Calculated properties

Calculations on Rb2FeSO4F2 (space group P21) with r2SCAN+U yield a magnetization M of 0.00 Bohr magnetons per atom.